## V-Mo-Cr compound V$_2$Mo$_6$Cr (space group P$\bar{3}$m1)
DFT (r2SCAN) results
colour CIELAB (L*): 82
colour CIELAB (a*): 0.00
colour CIELAB (b*): 3
colour CIELAB (C*): 3

## K$_2$NaLiSSe (space group Pmm2)
r²SCAN+D3(BJ) results
formation energy: -1.39 eV/atom

## La2ZrIr4Ge3 (space group P-4m2)
DFT (r2SCAN) results
formation energy: -0.92 eV/atom

## SrPd2Zn2 (space group I4/mmm)
DFT (r2SCAN) results
nearest neighbours (Pd–Zn): 2.55 Å
nearest neighbours (Sr–Zn): 3.26 Å

## C$_{24}$H$_{32}$CuN$_8$O$_4$S$_2$ (space group P$\bar{1}$)
hybrid DFT (HSE06) results
sizes of the largest moments within atomic spheres (Cu): 0.75 μB

## LiV$_2$(PO$_4$)(P$_2$O$_7$) (space group C2)
r²SCAN+U results
formation energy: -2.54 eV/atom

## lanthanum iron germanide (LaFeGe$_2$) (space group P$\bar{1}$)
DFT (r2SCAN) results
elastic constant (C11): 141 GPa
elastic constant (C12): 57.6 GPa
elastic constant (C13): 54.0 GPa
elastic constant (C22): 141 GPa
elastic constant (C23): 62.5 GPa
elastic constant (C33): 135 GPa

## Zr$_4$CN$_3$ (space group R$\bar{3}$m), under 9 GPa
PET-MAD-S 1.6 (machine-learned potential) results
lowest optical phonon at the zone centre (negative if imaginary): 125.0 cm⁻¹

## WHfO4 (space group Imm2), on the lattice of WTiO4
DFT (PBEsol) results
density of states within about 0.2 eV of the Fermi level: 0.248 states/eV per atom

## calcium chromium nitride (Ca$_3$CrN$_4$) (space group Pmn2$_1$)
r²SCAN+SOC results
valence spin splitting: 4 meV
conduction spin splitting: 0.00 meV

## calcium scandium selenide (CaScSe$_2$) (space group P4/nmm)
DFT (r2SCAN) results
mean Bader charge (Ca): 1.45 e
mean Bader charge (Sc): 1.61 e
mean Bader charge (Se): -1.53 e

## Y-Zr-Ga compound YZr$_2$Ga$_4$ (space group I4/mmm)
DFT (r2SCAN) results
mean interband ε2 from 800 to 2500 nm: 28

## barium strontium chromium oxide (Ba$_2$SrCr$_2$O$_8$) (space group P1)
r²SCAN+U results
shear modulus: 32.6 GPa
Young's modulus: 86.0 GPa
Poisson ratio: 0.32
density: 5.03 g/cm³
hydrostatic bulk modulus: 78.8 GPa
universal anisotropy index: 0.82

## Y$_4$GeN$_3$ (space group P6$_3$/mmc)
DFT (r2SCAN) results
colour CIELAB (L*): 67
colour CIELAB (a*): 6
colour CIELAB (b*): 11
colour CIELAB (C*): 13

## Na$_2$SrSeS (space group P3m1), 3:3 superlattice
PET-OMat-S (machine-learned potential) results
formation energy: -1.47 eV/atom

## potassium ruthenium oxide (K$_2$Ru$_3$O$_8$) (space group C2/m)
DFT (r2SCAN) results
electron mass (along c): 2.9 m_e
electron mass (along b): 8.1 m_e